| Compound | Space group | Method | Calculated band gap E_g [eV] |
|---|---|---|---|
| orthorhombic LiY4CuO8 | Cmmm | HSE06 hybrid DFT | 2.10 |
| Sc3PSe2 | Immm | r2SCAN meta-GGA | 0.00 |